Calculated properties

With r2SCAN, we obtain for VW₆O₁₂ (space group R3̄, rhombohedral) a volume of the unit cell (hexagonal axes) of 1469 Å³, a number of formula units Z of 6 and a volume per atom of 12.89 Å³.
With r²SCAN+U, we obtain for Fe₅AlMo₂O₁₂ (space group R3, rhombohedral) a volume of the unit cell (hexagonal axes, 60 atoms) of 625.8 Å³.
Calculations on ReIr (space group Pmma) with PBE yield a unit cell volume of 58.24 Å³, a number of atoms in the cell of 4 and a volume per atom of 14.56 Å³.
With PBEsol, we obtain for BaY (space group P6̄m2, hexagonal) a volume of the conventional unit cell (Z = 1) of 78.10 Å³.